Simulation summary

At the r²SCAN+rVV10 level, RbNpS3 (space group No. 221) shows a calculated whole band gap of the insulating spin of 1.40 eV.
At the PET-OMAD-S+D3(BJ) (machine-learned potential) level, N3Cl (space group Cmc21) (at 8 GPa) shows a lowest optical phonon at the zone centre (negative if imaginary) of 109.9 cm⁻¹.